DFT results

At the LAK level, cubic YGaF<sub>6</sub> (yttrium gallium fluoride) (Fm-3m, no. 225) shows a cell volume (Z = 4) of 542.6 Å³.
At the BEEF-vdW level, ordered HfS$_{0.5}$Se$_{0.5}$Te (Pm) shows a cell volume of 176.6 Å³ and a number of atoms in the cell of 6.
At the rev-vdW-DF2 level, monoclinic PaTe<sub>3</sub> (protactinium telluride) (P2<sub>1</sub>/m, no. 11) shows a cell volume of 254.0 Å³ and a number of atoms in the cell of 8.
According to vdW-DF-cx, BaZn2AlSn (I4mm) has a cell volume (Z = 2) of 235.9 Å³ and a volume per atom of 23.59 Å³.
At the LDA level, hexagonal BaAuSn intermetallic (P-6m2, no. 187) shows a cell volume (Z = 1) of 84.91 Å³ and a volume per atom of 28.30 Å³.
At the SevenNet-l3i5 (machine-learned potential) level, NbIr3 (Pm-3m) shows a cell volume (Z = 1) of 60.77 Å³ and a volume per atom of 15.19 Å³.
According to LDA, B1 InN has a cell volume (Z = 4) of 97.65 Å³.
At the MS2 level, LiLaO2 (R-3m) shows a cell volume (hexagonal axes) of 211.5 Å³, a number of formula units Z of 3 and a volume per atom of 17.62 Å³.
At the MACE-MPA-0 (machine-learned potential) level, tetragonal NbCoPtSi<sub>2</sub> (niobium cobalt platinum silicide) (I-4m2, no. 119) shows a cell volume of 137.4 Å³ and a number of atoms in the cell of 10.
At the PBE+U level, orthorhombic Cs<sub>3</sub>CuCoO<sub>4</sub> (cesium copper cobalt oxide) (Cmcm, no. 63) shows a cell volume (Z = 4) of 767.2 Å³.
At the SevenNet-0 (machine-learned potential) level, monoclinic Zn<sub>6</sub>Te<sub>5</sub>O (Pm, no. 6) shows a cell volume of 318.9 Å³, a number of atoms in the cell of 12 and a volume per atom of 26.57 Å³.
At the PET-OMat-S (machine-learned potential) level, cubic Be<sub>4</sub>MnZn intermetallic (F-43m, no. 216) shows a cell volume (Z = 4) of 229.7 Å³ and a volume per atom of 9.571 Å³.
At the r²SCAN level, kappa-Ga<sub>2</sub>O<sub>3</sub> shows a cell volume of 406.0 Å³ and a number of formula units Z of 8.
At the SCAN+rVV10 level, zinc blende GaN (F-43m, no. 216) shows a cell volume (8 atoms) of 90.58 Å³ and a volume per atom of 11.32 Å³.
At the r²SCAN level, In2ZrS4 (Imma) shows a cell volume (28 atoms) of 677.3 Å³ and a volume per atom of 24.19 Å³.
At the HSE06 level, TiZrBi (I4/mmm) shows a cell volume (12 atoms) of 263.5 Å³.
According to revPBE, CsCl-type RhAl has a cell volume of 27.40 Å³, a number of atoms in the cell of 2 and a volume per atom of 13.70 Å³.
According to MACE-MPA-0 (machine-learned potential), triclinic BeZnTeSe (P1, no. 1) has a cell volume of 279.1 Å³ and a number of formula units Z of 3.
According to PBEsol, ScCo3Al2 (P-3m1) has a cell volume of 147.4 Å³ and a number of atoms in the cell of 12.
At the r²SCAN level, tetragonal NbMnPt<sub>2</sub> intermetallic (I4/mmm, no. 139) (remark: not the ground state) shows a cell volume (Z = 2) of 122.9 Å³.
According to PBE+U, cubic MnPoF<sub>6</sub> (Fm-3m, no. 225) has a cell volume (Z = 4) of 638.1 Å³.
According to r2SCAN+rVV10, monoclinic Sr<sub>2</sub>Bi<sub>2</sub>O<sub>2</sub>S<sub>3</sub> (C2/m, no. 12) has a cell volume of 403.6 Å³ and a number of atoms in the cell of 18.
At the r2SCAN+U level, triclinic Cu<sub>5</sub>Cr<sub>2</sub>O<sub>10</sub> (copper chromium oxide) (P-1, no. 2) shows a cell volume of 202.8 Å³, a number of atoms in the cell of 17 and a volume per atom of 11.93 Å³.
At the r²SCAN level, Zn3Al4Ga (R-3m) shows a cell volume (hexagonal axes, Z = 3) of 373.4 Å³.